Calculated properties

| Crystal | Space group | System | Method | Result |
|---|---|---|---|---|
| Am(IO3)3 | P21/c | - | r²SCAN | site-projected magnetic moment of Am 5.42 μB |
| Pt₅Se₄ | P2₁/c | neutral Se monovacancy, 4e (0.49, 0.54, 0.36), Se-rich environment | r²SCAN | formation energy without structural relaxation 2.77 eV; change in total magnetic moment 0.0 μB |